{"compound": "TiZrAs2", "space_group": "P6_3mc", "method": "SevenNet-l3i5 (machine-learned potential)", "conventional cell volume [Å³]": 153.6, "number of formula units Z": 2}
{"compound": "CdCl2", "space_group": "R-3m", "method": "SCAN", "volume of the unit cell (hexagonal axes, Z = 3) [Å³]": 232.1, "volume per atom [Å³]": 25.79}
{"compound": "AgSrGe2O6", "space_group": "C2/c", "method": "r2SCAN", "unit cell volume (Z = 4) [Å³]": 611.2}
{"compound": "SnMgO2", "space_group": "P4mm", "method": "LDA", "cell volume V [Å³]": 67.50, "number of atoms in the cell": 4}
{"compound": "NaK2Sb", "space_group": "Cmcm", "method": "r²SCAN+rVV10", "unit-cell volume [Å³]": 617.3, "number of atoms in the cell": 16}
{"compound": "ThCs2I5Cl", "space_group": "I4mm", "method": "r²SCAN+rVV10", "conventional cell volume [Å³]": 818.6, "number of formula units Z": 2}
{"compound": "Ge3Si4", "space_group": "R3m", "method": "PBEsol", "unit cell volume (hexagonal axes, Z = 6) [Å³]": 886.6, "volume per atom [Å³]": 21.11}
{"compound": "L12 NbCo3", "space_group": "Pm-3m", "method": "PBE", "cell volume V (Z = 1) [Å³]": 47.82}
{"compound": "SbAlP2", "space_group": "Cm", "method": "r²SCAN+rVV10", "unit-cell volume [Å³]": 568.5, "number of formula units Z": 6}
{"compound": "Rb3KSeS4", "space_group": "R3m", "method": "MACE-MPA-0 (machine-learned potential)", "volume of the conventional unit cell (hexagonal axes) [Å³]": 948.5, "number of formula units Z": 3}
{"compound": "CsGeI3", "space_group": "P4/mbm", "method": "PBEsol", "remark": "doubtful: differences from other cells or methods may come from unequal k-meshes, smearings or other settings", "unit cell volume [Å³]": 401.7, "number of formula units Z": 2, "volume per atom [Å³]": 40.17}
{"compound": "Sn2Ga", "space_group": "C2/m", "method": "PET-OMat-S (machine-learned potential)", "cell volume V [Å³]": 152.0, "number of formula units Z": 2}
{"compound": "ZnK2GeCl6", "space_group": "R3", "method": "r²SCAN+SOC", "unit cell volume (hexagonal axes, Z = 3) [Å³]": 954.8, "volume per atom [Å³]": 31.83}
{"compound": "Al3Nb4Hf2C3", "space_group": "C2/c", "method": "r2SCAN", "volume of the conventional unit cell [Å³]": 725.8, "number of atoms in the cell": 48, "volume per atom [Å³]": 15.12}
{"compound": "Be2TaN2", "space_group": "P-3m1", "method": "r2SCAN", "cell volume [Å³]": 40.35, "number of atoms in the cell": 5}
{"compound": "BeBrF", "space_group": "P2_1/c", "method": "r²SCAN+rVV10", "unit cell volume (Z = 4) [Å³]": 244.6}
{"compound": "Zn3Cu2AgHf3", "space_group": "P-62m", "method": "PBEsol", "unit cell volume (9 atoms) [Å³]": 144.1, "volume per atom [Å³]": 16.01}
{"compound": "CdBeSi2P4", "space_group": "Ama2", "method": "PBEsol", "unit cell volume [Å³]": 606.4, "number of formula units Z": 4, "volume per atom [Å³]": 18.95}
{"compound": "Y3GeC", "space_group": "Pm-3m", "method": "r2SCAN", "conventional cell volume [Å³]": 111.2, "number of formula units Z": 1}
{"compound": "VAg2BaSeS3", "space_group": "P1", "method": "r2SCAN", "unit-cell volume (Z = 1) [Å³]": 195.1}
{"compound": "SnNaP", "space_group": "P6_3mc", "method": "optB86b-vdW", "unit cell volume (Z = 2) [Å³]": 152.6, "volume per atom [Å³]": 25.43}
{"compound": "NiCaSi", "space_group": "P2_1/c", "method": "r2SCAN", "unit cell volume [Å³]": 220.8, "number of formula units Z": 4, "volume per atom [Å³]": 18.40}
{"compound": "I8Br3Cl", "space_group": "P1", "method": "rVV10", "unit cell volume (12 atoms) [Å³]": 483.0}
{"compound": "SrMnN2", "space_group": "P21", "method": "r2SCAN", "unit cell volume [Å³]": 224.6, "number of formula units Z": 4, "volume per atom [Å³]": 14.04}
{"compound": "ScY3La2O9", "space_group": "P3m1", "method": "HSE06", "unit cell volume [Å³]": 209.9, "number of formula units Z": 1}
{"compound": "C9H5AsS2", "space_group": "P2_1/c", "method": "r²SCAN+rVV10", "unit cell volume (Z = 4) [Å³]": 851.4}
{"compound": "Be4HgSSe4", "space_group": "R3m", "method": "PBEsol", "unit-cell volume (hexagonal axes, Z = 3) [Å³]": 550.9}
{"compound": "Zn2AuMg", "space_group": "I4/mmm", "method": "PBEsol", "volume of the conventional unit cell (8 atoms) [Å³]": 123.8, "volume per atom [Å³]": 15.47}
{"compound": "LiMgSeCl", "space_group": "R3m", "method": "r2SCAN", "conventional cell volume (hexagonal axes) [Å³]": 289.0, "number of formula units Z": 3}
{"compound": "ZnPb3Se4", "space_group": "Pm-3m", "method": "r2SCAN", "cell volume (Z = 1) [Å³]": 217.4}
{"compound": "NiHfGe", "space_group": "Pnma", "method": "r2SCAN", "unit cell volume [Å³]": 181.6, "number of formula units Z": 4}
{"compound": "Al3Ga3InSb7", "space_group": "R3m", "method": "r2SCAN", "cell volume V (hexagonal axes, Z = 3) [Å³]": 1262}